PET-MAD-S 1.6 (machine-learned potential) gives W (Im-3m) a cell volume of 31.87 Å³, a number of atoms in the cell of 2 and a volume per atom of 15.94 Å³.
MS0 predicts that InPtAu6 (I4/mmm) has a cell volume of 270.4 Å³, a number of atoms in the cell of 16 and a volume per atom of 16.90 Å³.